Computed values

Q: What does DFT-r2SCAN give for tetragonal Pd₄YZn₈ (I4/mmm)?
A: The orbital-resolved DOS at E_F for Y 4d (eV⁻¹ per Y atom) is 1.40, the orbital-resolved DOS at E_F for Pd 4d (eV⁻¹ per Pd atom) is 0.20 and the orbital-resolved DOS at E_F for Zn 3d (eV⁻¹ per Zn atom) is 0.010.

Task: estimate the DFT-r2SCAN result for orthorhombic Hg₄K₃Na₄ (Immm).
Answer: orbital-resolved DOS at E_F for Hg 5d (eV⁻¹ per Hg atom) 0.004

Task: estimate the DFT-r2SCAN result for monoclinic Eu₂Fe₂LiN₃ (C2/c).
Answer: orbital-resolved DOS at E_F for Eu 5d (eV⁻¹ per Eu atom) 0.084, orbital-resolved DOS at E_F for Eu 4f (eV⁻¹ per Eu atom) 0.47, orbital-resolved DOS at E_F for Fe 3d (eV⁻¹ per Fe atom) 0.069 and orbital-resolved DOS at E_F for N 2p (eV⁻¹ per N atom) 0.039

Q: What does DFT-r2SCAN give for orthorhombic Cu₂Pd₃Sn (Cmmm)?
A: The orbital-resolved DOS at E_F for Pd 4d (eV⁻¹ per Pd atom) is 0.23, the orbital-resolved DOS at E_F for Cu 3d (eV⁻¹ per Cu atom) is 0.12, the orbital-resolved DOS at E_F for Sn 5s (eV⁻¹ per Sn atom) is 0.091 and the orbital-resolved DOS at E_F for Sn 5p (eV⁻¹ per Sn atom) is 0.38.